Mg₂CdSe₃ (Cc), N substitutional on Se (N_{Se}), at (0.37, 0.26, 0.63), Wyckoff 4a; r2SCAN+rVV10 with HSE06 band edges; transition level above valence band (+2/+1): 0.04 eV; transition level below conduction band (+2/+1): 2.84 eV; transition level above valence band (0/-1): 0.75 eV; transition level below conduction band (0/-1): 2.14 eV
Sr₂CaSe₃ (P3̄m1), mobile holes (h⁺); HSE06 with spin–orbit coupling; Seebeck coefficient at 600 K (doping 1e+18 per cm³): 580 μV/K; Seebeck coefficient at 600 K (doping 1e+19 per cm³): 383 μV/K; Seebeck coefficient at 600 K (doping 1e+20 per cm³): 194 μV/K
platinum diantimonide (Pnnm); DFT (r2SCAN); nearest neighbours (Pt–Sb): 2.67 Å
HfVNi2Cu2Al2 (P-4m2); DFT (r2SCAN); mean Bader basin volume (Hf): 13.1 Å³; mean Bader basin volume (V): 10.3 Å³; mean Bader basin volume (Ni): 17.1 Å³; mean Bader basin volume (Cu): 15.7 Å³; mean Bader basin volume (Al): 8.4 Å³
MoO₂ICl (Cc); r2SCAN+rVV10; hole mass (at 5° from the normal to the bc plane): 1.5 m_e; hole mass (at 5° from c): 1.6 m_e; hole mass (along b): 6.0 m_e
AgZn2AlO4 (I-42m), at 600 K; DFT (r2SCAN); frequency below which heat is carried (50%): 89 cm-1; frequency below which heat is carried (90%): 190 cm-1
LiNbO3-type zinc metagermanate (R3c); DFT (r2SCAN); onset of strong absorption (10 per μm): 4.173 eV; reflectance at 589 nm: 12.43 %; refractive index at 589 nm: 2.089; extinction coefficient at 589 nm: 0.000; refractive index at 193 nm: 2.267; extinction coefficient at 193 nm: 0.516
PbTe₂ (I4/mcm); r2SCAN+rVV10; calculated band gap: 0.00 eV
Bi₂Cu₅B₄O₁₄ (P1̄); r2SCAN+U; formation energy: -1.69 eV/atom
Ti6AlSn (P-6m2); DFT (r2SCAN) (remark: metallic, and in good metals electrons carry most of the heat); bulk over shear modulus: 3.16; longitudinal sound speed: 5.81 km/s; transverse sound speed: 2.74 km/s; mean sound speed: 3.09 km/s; Debye temperature: 356 K; minimum lattice thermal conductivity: 0.94 W/(m K)
Rb₃Y₃PuO₈ (R3̄m); DFT (r2SCAN); effective density of valence states at 300 K: 3.1e+20 per cm³; distance to the next valence band of its spin: 0.01 eV; distance to the valence top of the other spin: 1.88 eV
C28H34 (P-1); r2SCAN+rVV10; distance to the next valence band: 0.65 eV